DFT results

Cs₂BiF₆ [P-3m1, trigonal], point defect Fᵢ[0], 27-atom supercell / r2SCAN / maximum change in position of a host atom 0.282 Å
La₂Ni₃AgSi₄ [P-4m2, tetragonal], point defect Agᵢ[0], 30-atom supercell / r2SCAN / maximum change in position of a host atom 2.923 Å
Pt₂PdSi₄ [R-3m, rhombohedral], point defect Nᵢ[0], 28-atom supercell / r2SCAN / maximum change in position of a host atom 0.628 Å
Sr₂Pt₆BP [R-3m, rhombohedral], point defect Pᵢ[0], 30-atom supercell / r2SCAN / maximum change in position of a host atom 1.002 Å
BeZnTe₂ [P3m1, trigonal], point defect Teᵢ[0], 36-atom supercell / HSE06 / maximum change in position of a host atom 1.328 Å